## ordered In$_{0.375}$Al$_{0.625}$P (space group Cm, monoclinic)
GFN1-xTB (tight binding) results
unit cell volume (32 atoms): 741.8 Å³
volume per atom: 23.18 Å³

## Ga$_{3}$SbN$_{2}$As$_{2}$ (space group Pm, monoclinic)
MACE-MPA-0 (machine-learned potential) results
unit-cell volume: 158.2 Å³
number of formula units Z: 1
volume per atom: 19.77 Å³

## CsAgF$_{3}$ (space group I4/mcm, tetragonal)
PBEsol results
unit cell volume (Z = 4): 342.9 Å³

## NaLiZnCl$_{4}$ (space group Pc, monoclinic)
r2SCAN results
cell volume V: 368.6 Å³
number of formula units Z: 2

## Mg$_{2}$IrO$_{4}$ (space group Pna2$_{1}$, orthorhombic)
r2SCAN results
volume of the unit cell: 606.5 Å³
number of formula units Z: 8

## ZnIn$_{4}$SnN$_{6}$ (space group Cm, monoclinic)
SevenNet-0 (machine-learned potential) results
unit cell volume (Z = 2): 369.3 Å³

## Zn$_{3}$P$_{2}$S$_{8}$ (space group P-4n2, tetragonal)
r2SCAN results
cell volume V: 558.2 Å³
number of formula units Z: 2

## Ag3Hg2In3Te8 (space group P-4)
r2SCAN+rVV10 results
unit cell volume (16 atoms): 540.2 Å³

## fct CoPt
MEAM (force field) results
unit cell volume: 27.01 Å³
number of formula units Z: 1
volume per atom: 13.50 Å³

## Hf3BN (space group R-3m)
r2SCAN results
unit cell volume (hexagonal axes): 436.2 Å³
number of formula units Z: 6

## Ag$_{2}$Cu$_{2}$TiSe$_{4}$ (space group I-42m, tetragonal)
HSE06 results
volume of the conventional unit cell (Z = 2): 413.1 Å³

## beryllium nitride (space group P6$_{3}$/mmc, hexagonal)
PET-OMat-S (machine-learned potential) results
volume of the unit cell (Z = 2): 68.93 Å³
volume per atom: 6.893 Å³